Calculated properties

[r2SCAN] CaLaMg (P4/nmm), (100) face, half a plane of CaLaMg termination above CaLaMg: E_surf = 0.74 J m⁻²
[r2SCAN] SrV₃O₈ (P2₁/m): V/N = 12.9 Å3/atom
[r²SCAN+U+rVV10] RbVI₃ (P6₃cm): magnetic transition temperature from mean-field theory (MFT) = 220 K, θCW = -226 K
[LDA] PdCu₄In (F4̄3m): average DOS within approximately ±0.2 eV of the Fermi level = 0.317 states/eV per atom
[PBEsol] TeSe₂ (P4₁2₁2): lowest zone-centre optic mode frequency (negative when imaginary) = 35.35 1/cm
[r²SCAN+rVV10] RbTl₄Cl₅ (Immm): me* = 0.62 m_0
[PBEsol] SrCdCu4O6 (Pmm2), +3.6% biaxial strain in the (001) plane: V/N = 12.8 Å3/atom
[r²SCAN + SOC] CaF2 (Fm-3m), holes: largest ratio of power factor to scattering time at room temperature = 39 ×10¹⁰ W/(m K² s), largest ratio of power factor to scattering time at 600 K = 76 ×10¹⁰ W/(m K² s), largest ratio of power factor to scattering time at 900 K = 99 ×10¹⁰ W/(m K² s)
[r²SCAN+rVV10] 1T-ZrTe2 (P-3m1), at 300 K (remark: metallic, and in good metals electrons carry most of the heat; the lattice part leaves out scattering by electrons, so may be too high): electronic thermal conductivity at room temperature from the Wiedemann–Franz law (PBEsol+SOC) = 13 W/(m·K), lattice thermal conductivity κL in the a direction = 8.9 W/(m·K), lattice thermal conductivity κl in the b direction = 8.9 W/(m·K), κL along c = 1.6 W/(m·K)
[r²SCAN+rVV10] Hf₂CoSb (P2₁/m): heat of formation = -0.50 eV atom⁻¹
[r²SCAN+rVV10 with HSE06 band edges] MgPd (110)/Cu₂GeS₃ (010) (remark: this method failed a lab check: a barrier's change between two metals on one substrate): Schottky barrier Φn = 0.382 eV, Schottky barrier Φp = 0.848 eV
[r2SCAN] K2UZrO6 (Fm-3m): main component Vzz of the EFG tensor at K = 0.00 ×10²¹ V/m², main component Vzz of the EFG tensor at U = 0.00 ×10²¹ V/m², main component Vzz of the EFG tensor at Zr = 0.00 ×10²¹ V/m², main component Vzz of the EFG tensor at O = 1.65 ×10²¹ V/m², O quadrupolar asymmetry parameter ηQ = 0.00, absolute value of the nuclear quadrupole coupling constant of oxygen = 1.02 MHz
[r²SCAN+rVV10] FrRbTe₂ (Pnma): calculated E_gap = 0.83 eV
[r²SCAN + SOC] CH₇F₅N₄Zr (Pnma): magnitude of the valence-band spin splitting = 0.00 meV, spin-splitting coefficient αVB = 0.00 eV Å, spin splitting of the conduction band = 0.00 meV, spin-splitting parameter α of the conduction band = 0.00 eV Å
[DD-RSH-CAM] Rb₂Bi₂(SeO₃)₃F₂ (Cm), fluorine vacancy defect (remark: further charges may be stable): (+1/-1) transition level above the valence band = 3.80 eV, (+1/-1) transition level below the conduction band = 2.14 eV
[PBEsol+DMFT at 600 K with a fixed double counting] NbCr₃C₃ (R3m), double counting: fixed, bands: pbesol, kelvin: 600: magnetic-ion contribution to the states at the poorer edge of the DMFT gap (0 if there is no gap or a wide band sets it) = 0.00 %